Q: What does r2SCAN meta-GGA give for orthorhombic Pt$_{2}$TiGa (No. 59)?
A: The wavelength (dip in reflectance) is 530 nm and the reflectance (dip in reflectance) is 48 %.